Simulation summary

compound, symmetry, system, method, remark, result
BaNbO2(AsO4), P21/c, -, DFT (r2SCAN), -, static dielectric constant κ 11.7
Dy2Al3Ge4, Cmce, -, DFT (r2SCAN), -, incompressibility 83 GPa
RuGaAl intermetallic, Fdd2, -, hybrid DFT (HSE06), -, calculated minimum direct band gap 1.61 eV
titanium nickel arsenide Ti6NiAs2, -, "(10-10) thin film, about 12 Å thick (on the ordered crystal's own axes)", hybrid DFT (HSE06), doubtful, electron work function 3.67 eV
Co2Pd3Zn4 intermetallic, P-3m1, -, DFT (r2SCAN), -, incompressibility 150 GPa
La2Rh3AuGe4, P-4m2, -, DFT (r2SCAN), -, stiffness matrix element C11 183 GPa; stiffness matrix element C12 78.7 GPa; stiffness matrix element C13 119 GPa; stiffness matrix element C33 180 GPa; stiffness matrix element C44 51.4 GPa; stiffness matrix element C66 3.0 GPa
vanadium iridium nitride V2IrN, R3m, -, DFT (r2SCAN), -, average partial charge on vanadium by Bader partitioning 1.34 e; average partial charge on iridium by Bader partitioning -0.97 e; average partial charge on nitrogen by Bader partitioning -1.70 e
Ra2ScUO6, Fm-3m, -, r²SCAN+U, -, electron effective mass m* 3.50 m_e